Computed values

r2SCAN run on ScMg2CBi (space group P4/mmm) finished: nearest-neighbour bond length d(Mg–C) = 2.22 angstrom, nearest-neighbour bond length d(Sc–C) = 2.31 angstrom, nearest-neighbour bond length d(Sc–Bi) = 3.15 angstrom